First-principles data

rutile O₂V (space group No. 136) was studied in DFT (PBEsol), where its net magnetization equals 0.33 Bohr magnetons per atom.

Al₂MgN₄Si (space group No. 121) was studied in r2SCAN meta-GGA, where its refractive index n⊥ for polarisation normal to c equals 2.043 and its refractive index for light polarized along the c axis equals 2.079.

amorphous Fe63Si19P18 was studied in r2SCAN meta-GGA (remark: a learned potential made the glass), where its mass per unit volume equals 6.537 g/cm3, its average atomic coordination equals 11.46, its avg. bond length equals 2.523 Å and its formation energy relative to the pure elements equals -0.134 eV atom⁻¹.

Cl₆HRu (space group No. 12) was studied in r2SCAN+rVV10, where its net magnetization equals 0.00 Bohr magnetons per atom.

Experiment gives AsGa (F-43m) a band gap of 1.43 eV (bulk). Experiment gives AsGa (cubic, F-43m) a band gap of 1.42 eV (direct). 6H-AsGa was studied in HSE06 hybrid DFT, where its calculated lowest direct bandgap equals 1.45 eV and its calculated Eg^SOC equals 1.33 eV.

BrCdCl₂ (space group No. 2) was studied in r2SCAN+rVV10, where its distance between nearest bromine atoms equals 2.29 Å and its nearest-neighbour bond length d(Cd–Cl) equals 2.62 Å.

BaPtO3 (space group P63mc) was studied in r2SCAN meta-GGA, where its mean Ba Bader volume equals 24.7 Å3, its mean Pt Bader volume equals 13.0 Å3 and its mean O Bader volume equals 13.5 Å3.

Within PBEsol+DMFT, a neutral Cu vacancy in FeAgCuO4 (space group Imma) (28-atom cell) is found to have a long-time d-shell moment in the paramagnet (maximum over sites) of 2.944 μ_B and a maximum equal-time d-shell moment of 3.190 μ_B.